First-principles data

Q: What does r²SCAN+rVV10 give for rhombohedral TlIrS₂ (space group R3̄m, no. 166)?
A: The unit cell volume (hexagonal axes) is 241.7 Å³, the number of atoms in the cell is 12 and the volume per atom is 20.14 Å³.